As6 Ca5 Sn2 in Pbam, orthorhombic by r2SCAN+rVV10 => lattice thermal conductivity along the most conductive direction at 300 K (BTE, r2SCAN) 2.08 W/(m·K)
Ag2 S2 Sn1 Te1 in Cmc21, orthorhombic, +0.5% uniaxial strain along [100] by DFT-PBEsol => volume 26.2 Å^3/atom